First-principles data

NiRuCl6 (space group R-3), u: 6.5, double counting: following, kelvin: 600
functional: PBEsol+DMFT at 600 K with U = 6.5 eV, paramagnetic
largest dynamically screened local magnetic moment along a single axis in the paramagnetic phase (DMFT): 1.80 Bohr magnetons
largest unscreened (instantaneous) local moment along one axis within DMFT: 2.11 Bohr magnetons